DFT results

Mn₂Ag₃ (space group I4/mmm, No. 139)
functional: r²SCAN
remark: not the ground state
density: 8.597 g/cm³
mean distance to the nearest neighbour: 2.773 Å
lattice constant a: 3.324 Å
lattice constant c: 15.16 Å
mean distance from the Ag site to its 10 nearest neighbours: 2.845 Å

Ti₂SnO₆ (space group P4₂/mnm, No. 136)
functional: r²SCAN+rVV10
formation energy: -2.87 eV/atom

Tl₂Cu₃CrF₁₂ (space group C2/m, No. 12)
functional: HSE
sizes of the largest moments within atomic spheres (Cr): 2.39 μB
sizes of the largest moments within atomic spheres (Cu): 1.08 μB
sizes of the largest moments within atomic spheres (F): 0.14 μB

K₅SbO₅ (space group C2, No. 5)
functional: r²SCAN
electron mass (at 15° from the normal to the ab plane): 0.46 m_e
electron mass (at 15° from a): 0.49 m_e
electron mass (along b): 0.51 m_e

MgHgCd₂Se₄ (space group I4̄2m, No. 121)
functional: r²SCAN+rVV10 and r²SCAN
strongest Raman line: 67 cm-1
strongest Raman line percent of area: 45
strongest Raman line efficiency: 470 ×10⁻⁹ per cm per sr
total Raman efficiency: 1000 ×10⁻⁹ per cm per sr
mean electronic permittivity: 6.50

PbCu2F6 (space group C2/m)
functional: r²SCAN
volume: 14.6 Å³/atom

Hf₄Zr₂S₃ (space group P1̄, No. 2)
functional: r²SCAN
formation energy: -1.19 eV/atom

zinc-blende AlAs, Fᵢ diffusion, q=-1
functional: RPA+ on HSE06's orbitals
remark: not checked against measurements
migration barrier (in all three dimensions): 1.40 eV

Ca₂CrAsO₆ (space group P2₁/m, No. 11)
functional: r²SCAN+U
energy above hull: 108 meV/atom
density: 4.75 g/cm³

BaCu₂Al (space group R3̄m, No. 166), uniaxial strain ε = +2.25% along [0001]
functional: LDA
lowest optical phonon at the zone centre (negative if imaginary): 58.21 cm⁻¹

In₄GeS₄ (space group Pa3̄, No. 205)
functional: r²SCAN+rVV10
net magnetic moment: 0.00 μB/atom

CaZn2Ga (space group Amm2)
functional: r²SCAN
states at the Fermi level per eV per atom of its element (Ca 3d): 0.41
states at the Fermi level per eV per atom of its element (Zn 3d): 0.007
states at the Fermi level per eV per atom of its element (Ga 4s): 0.025
states at the Fermi level per eV per atom of its element (Ga 4p): 0.34

Ag₂GeS₃ (space group Cc, No. 9)
functional: HSE06+SOC
undoped carriers of each sign (900 K): 4.9e+15 per cm³

ScHfNb₂C₄ (space group R3m, No. 160)
functional: r²SCAN
shear modulus: 189 GPa
Young's modulus: 454 GPa
Poisson ratio: 0.20
density: 8.01 g/cm³
hydrostatic bulk modulus: 252 GPa
universal anisotropy index: 0.03

I-Cu₂WSe₄
functional: GLLB-SC
computed excess of the least direct gap over the band gap in GLLB-SC: 0.23 eV

AgZn₃InS₅ (space group P1, No. 1), electrons as charge carriers
functional: HSE06+SOC
Seebeck coefficient at 300 K (doping 1e+18 per cm³): -290 μV/K
Seebeck coefficient at 300 K (doping 1e+19 per cm³): -118 μV/K
Seebeck coefficient at 300 K (doping 1e+20 per cm³): -31 μV/K

Cu₂InAlS₄ (space group I4̄2m, No. 121), p-type conduction
functional: r²SCAN+SOC
remark: The undoped crystal's own electrons and holes change the coefficient by 10 μV/K or more up to 10¹⁸ per cm³ at 900 K, and the second set's often at heavier doping and lower temperature too. Those values hang on the gap, and on giving electrons and holes the same relaxation time. r2SCAN usually makes a gap too narrow. HSE06 gives these bands a gap of 1.75 eV
Seebeck coefficient at 300 K (doping 1e+18 per cm³): 576 μV/K
Seebeck coefficient at 300 K (doping 1e+19 per cm³): 381 μV/K
Seebeck coefficient at 300 K (doping 1e+20 per cm³): 204 μV/K
Seebeck coefficient at 300 K (doping 1e+21 per cm³): 84 μV/K

C₄H₆O₂Te₂ (space group P1̄, No. 2)
functional: r²SCAN+D3(BJ)
hole mass (harmonic mean over directions): 1.445 m_e

LaCuSe₂ (space group P2₁/c, No. 14)
functional: r²SCAN
electronic permittivity by r2SCAN: 9.28

Mg₃Rh₂IrSn₃ (space group P6̄2m, No. 189)
functional: r²SCAN
computed band gap with spin-orbit coupling: 0.00 eV

HfWO4 (space group Cmmm)
functional: r²SCAN+U and HSE06
strongest infrared line: 330 cm-1
strongest infrared line's intensity: 2236 km/mol
total infrared intensity: 7393 km/mol
highest polar longitudinal frequency: 746 cm-1

C22H26CdN8O6 (space group P-1)
functional: r²SCAN+rVV10 shifted to the HSE06 gap
refractive index at 589 nm (at 34° from c): 1.62
refractive index at 589 nm (at 37° from a): 1.78
refractive index at 589 nm (at 54° from b): 1.93

RuCo₂Ga (space group Fm3̄m, No. 225)
functional: HSE
volume: 12.7 Å³/atom

KS2 (space group I-42d)
functional: r²SCAN+rVV10
mean Bader charge (K): 0.82 e
mean Bader charge (S): -0.41 e